Simulation summary

Nb2GaC MAX phase by r2SCAN+SOC → V/N 14.4 Å^3/atom